Computed values

r²SCAN gives tetragonal SrPbMo2O8 (space group I-4m2) a main component V_zz of the EFG tensor at Sr of 3.53 ×10²¹ V/m², a (V_xx − V_yy)/V_zz at the Sr site of 0.00, an abs(C_Q) for Sr of 26.1 MHz, a highest nuclear quadrupole resonance frequency of strontium of 4.34 MHz, a main component V_zz of the EFG tensor at Pb of 6.99 ×10²¹ V/m² and a (V_xx − V_yy)/V_zz at the Pb site of 0.00.
r²SCAN gives orthorhombic La2ScHfPt2 (space group Ibam) a spectral reflectance R(λ) at 450 nm of 47 %, a spectral reflectance R(λ) at 550 nm of 54 %, a spectral reflectance R(λ) at 633 nm of 55 % and a spectral reflectance R(λ) at 650 nm of 56 %.